cesium rubidium arsenide Cs2RbAs [P63/mmc] by r²SCAN+rVV10 (remark: may be too low, without LO-TO splitting) → highest phonon frequency ω_max 107 cm^-1
ZrAl3-type MgPd3 by r²SCAN → highest phonon frequency ω_max 259 cm^-1, average phonon wavenumber 157 cm^-1, Debye temperature from the mean phonon frequency 301 K, width of the widest forbidden frequency range between phonon bands 31 cm^-1, zero-point energy 29.2 meV per atom, specific heat capacity at constant volume cV (T = 298 K) 0.275 J/(g K)
FeSi-type RuSi [P213] by r²SCAN → highest phonon frequency ω_max 480 cm^-1, frequency of the highest longitudinal optical (LO) mode at the Γ point 466 cm^-1, average phonon wavenumber 271 cm^-1, Debye temperature from the mean phonon frequency 519 K, width of the widest forbidden frequency range between phonon bands 53 cm^-1, zero-point energy 50.3 meV per atom
ilmenite NaSbO3 [R-3] by r²SCAN → highest phonon frequency ω_max 693 cm^-1, frequency of the highest longitudinal optical (LO) mode at the Γ point 693 cm^-1, average phonon wavenumber 366 cm^-1, Debye temperature from the mean phonon frequency 702 K, width of the widest forbidden frequency range between phonon bands 88 cm^-1, zero-point energy 68.1 meV per atom
rubidium sodium manganese fluoride Rb2NaMnF6 [I4/mmm] by r²SCAN+U → highest phonon frequency ω_max 608 cm^-1, frequency of the highest longitudinal optical (LO) mode at the Γ point 608 cm^-1, average phonon wavenumber 221 cm^-1, Debye temperature from the mean phonon frequency 424 K, width of the widest forbidden frequency range between phonon bands 99 cm^-1, zero-point energy 41.1 meV per atom
NaHSO4·H2O [Cc] by r²SCAN → highest phonon frequency ω_max 3632 cm^-1, frequency of the highest longitudinal optical (LO) mode at the Γ point 3632 cm^-1, average phonon wavenumber 827 cm^-1, Debye temperature from the mean phonon frequency 1586 K, width of the widest forbidden frequency range between phonon bands 1308 cm^-1, zero-point energy 153.8 meV per atom
copper manganese oxide CuMnO3 [P-1] by r²SCAN+U (remark: may be too low, without LO-TO splitting) → highest phonon frequency ω_max 697 cm^-1
Cu3TaTe2S2 [Cmm2] by r²SCAN → highest phonon frequency ω_max 413 cm^-1, frequency of the highest longitudinal optical (LO) mode at the Γ point 413 cm^-1, average phonon wavenumber 166 cm^-1, Debye temperature from the mean phonon frequency 318 K, width of the widest forbidden frequency range between phonon bands 142 cm^-1, zero-point energy 30.8 meV per atom
strontium hydride bromide [P4/nmm] by r²SCAN → highest phonon frequency ω_max 1032 cm^-1, frequency of the highest longitudinal optical (LO) mode at the Γ point 1032 cm^-1, average phonon wavenumber 351 cm^-1, Debye temperature from the mean phonon frequency 674 K, width of the widest forbidden frequency range between phonon bands 577 cm^-1, zero-point energy 65.3 meV per atom
Ta2O5 [Cmcm] by r²SCAN → highest phonon frequency ω_max 931 cm^-1, frequency of the highest longitudinal optical (LO) mode at the Γ point 931 cm^-1, average phonon wavenumber 387 cm^-1, Debye temperature from the mean phonon frequency 742 K, width of the widest forbidden frequency range between phonon bands 0 cm^-1, zero-point energy 71.9 meV per atom
barium nickel iridium oxide BaNiIrO6 [P312] by r²SCAN+U → highest phonon frequency ω_max 717 cm^-1, average phonon wavenumber 372 cm^-1, Debye temperature from the mean phonon frequency 713 K, width of the widest forbidden frequency range between phonon bands 137 cm^-1, zero-point energy 69.2 meV per atom, specific heat capacity at constant volume cV (T = 298 K) 0.345 J/(g K)
B1 potassium chloride by r²SCAN+rVV10 → highest phonon frequency ω_max 218 cm^-1, frequency of the highest longitudinal optical (LO) mode at the Γ point 218 cm^-1, average phonon wavenumber 123 cm^-1, Debye temperature from the mean phonon frequency 236 K, width of the widest forbidden frequency range between phonon bands 0 cm^-1, zero-point energy 22.9 meV per atom [experimental value: zone-centre LO phonon = 210 cm⁻¹ (rock salt), Debye temperature = 230 K (approximate)]
strontium aluminum iridium oxide SrAlIrO6 [P312] by r²SCAN (remark: has imaginary modes; may be too low, without LO-TO splitting) → highest phonon frequency ω_max 754 cm^-1
baddeleyite-type scandium oxyfluoride by r²SCAN → highest phonon frequency ω_max 732 cm^-1, frequency of the highest longitudinal optical (LO) mode at the Γ point 732 cm^-1, average phonon wavenumber 349 cm^-1, Debye temperature from the mean phonon frequency 670 K, width of the widest forbidden frequency range between phonon bands 0 cm^-1, zero-point energy 64.9 meV per atom
BaCu2(AsO4)2 [P21/c] by r²SCAN → highest phonon frequency ω_max 876 cm^-1, frequency of the highest longitudinal optical (LO) mode at the Γ point 867 cm^-1, average phonon wavenumber 366 cm^-1, Debye temperature from the mean phonon frequency 701 K, width of the widest forbidden frequency range between phonon bands 200 cm^-1, zero-point energy 68.0 meV per atom
strontium magnesium fluoride Sr4Mg6F19 [I23] by r²SCAN (remark: may be too low, without LO-TO splitting) → highest phonon frequency ω_max 514 cm^-1
Cu(IO3)2·2H2O [P21/c] by r²SCAN+rVV10 → highest phonon frequency ω_max 3249 cm^-1, frequency of the highest longitudinal optical (LO) mode at the Γ point 3249 cm^-1, average phonon wavenumber 703 cm^-1, Debye temperature from the mean phonon frequency 1349 K, width of the widest forbidden frequency range between phonon bands 1380 cm^-1, zero-point energy 130.7 meV per atom
gold aluminum telluride AuAlTe [C2/m] by r²SCAN+rVV10 (remark: may be too low, without LO-TO splitting) → highest phonon frequency ω_max 380 cm^-1
CrB-type nickel monoboride by r²SCAN → highest phonon frequency ω_max 801 cm^-1, average phonon wavenumber 386 cm^-1, Debye temperature from the mean phonon frequency 740 K, width of the widest forbidden frequency range between phonon bands 104 cm^-1, zero-point energy 71.8 meV per atom, specific heat capacity at constant volume cV (T = 298 K) 0.530 J/(g K)
CuIn5S8 [F-43m] by r²SCAN → highest phonon frequency ω_max 364 cm^-1, average phonon wavenumber 190 cm^-1, Debye temperature from the mean phonon frequency 364 K, width of the widest forbidden frequency range between phonon bands 18 cm^-1, zero-point energy 35.2 meV per atom, specific heat capacity at constant volume cV (T = 298 K) 0.359 J/(g K)
erbium chromium oxide ErCrO4 [I41/a] by r²SCAN+U → highest phonon frequency ω_max 902 cm^-1, frequency of the highest longitudinal optical (LO) mode at the Γ point 884 cm^-1, average phonon wavenumber 381 cm^-1, Debye temperature from the mean phonon frequency 732 K, width of the widest forbidden frequency range between phonon bands 156 cm^-1, zero-point energy 70.9 meV per atom
potassium calcium magnesium antimonide K2CaMgSb2 [P-4m2] by r²SCAN+rVV10 → highest phonon frequency ω_max 260 cm^-1, frequency of the highest longitudinal optical (LO) mode at the Γ point 233 cm^-1, average phonon wavenumber 125 cm^-1, Debye temperature from the mean phonon frequency 240 K, width of the widest forbidden frequency range between phonon bands 14 cm^-1, zero-point energy 23.3 meV per atom
cobalt gallium vanadium selenide CoGaV3Se8 [R3m] by r²SCAN → highest phonon frequency ω_max 338 cm^-1, average phonon wavenumber 177 cm^-1, Debye temperature from the mean phonon frequency 340 K, width of the widest forbidden frequency range between phonon bands 29 cm^-1, zero-point energy 32.9 meV per atom, specific heat capacity at constant volume cV (T = 298 K) 0.331 J/(g K)
Ba3Ca2Si2N6 [C2/c] by r²SCAN → highest phonon frequency ω_max 868 cm^-1, frequency of the highest longitudinal optical (LO) mode at the Γ point 868 cm^-1, average phonon wavenumber 347 cm^-1, Debye temperature from the mean phonon frequency 666 K, width of the widest forbidden frequency range between phonon bands 69 cm^-1, zero-point energy 64.6 meV per atom
BaYCuFeO5 [P4mm] by r²SCAN+U → highest phonon frequency ω_max 665 cm^-1, frequency of the highest longitudinal optical (LO) mode at the Γ point 661 cm^-1, average phonon wavenumber 297 cm^-1, Debye temperature from the mean phonon frequency 570 K, width of the widest forbidden frequency range between phonon bands 0 cm^-1, zero-point energy 55.2 meV per atom
NiGa2Te4 [P1] by r²SCAN+rVV10 (remark: may be too low, without LO-TO splitting) → highest phonon frequency ω_max 222 cm^-1
Cs5Nb2S4Br9 [Immm] by r²SCAN+rVV10 → highest phonon frequency ω_max 589 cm^-1, average phonon wavenumber 136 cm^-1, Debye temperature from the mean phonon frequency 262 K, width of the widest forbidden frequency range between phonon bands 231 cm^-1, zero-point energy 25.4 meV per atom, specific heat capacity at constant volume cV (T = 298 K) 0.278 J/(g K)
Cu2CdGeTe2Se2 [C2] by r²SCAN+rVV10 (remark: may be too low, without LO-TO splitting) → highest phonon frequency ω_max 259 cm^-1
intermetallic Mn2Fe3Al3 [Immm] by r²SCAN → highest phonon frequency ω_max 394 cm^-1, average phonon wavenumber 233 cm^-1, Debye temperature from the mean phonon frequency 447 K, width of the widest forbidden frequency range between phonon bands 11 cm^-1, zero-point energy 43.3 meV per atom, specific heat capacity at constant volume cV (T = 298 K) 0.497 J/(g K)
Ag3SbS3 [P21/c] by r²SCAN → highest phonon frequency ω_max 346 cm^-1, frequency of the highest longitudinal optical (LO) mode at the Γ point 346 cm^-1, average phonon wavenumber 146 cm^-1, Debye temperature from the mean phonon frequency 280 K, width of the widest forbidden frequency range between phonon bands 39 cm^-1, zero-point energy 27.2 meV per atom
MnAl2Se2S2 [C2] by r²SCAN → highest phonon frequency ω_max 464 cm^-1, frequency of the highest longitudinal optical (LO) mode at the Γ point 464 cm^-1, average phonon wavenumber 229 cm^-1, Debye temperature from the mean phonon frequency 439 K, width of the widest forbidden frequency range between phonon bands 18 cm^-1, zero-point energy 42.5 meV per atom
Gd3Cu3Sb4 [I-43d] by r²SCAN (remark: may be too low, without LO-TO splitting) → highest phonon frequency ω_max 199 cm^-1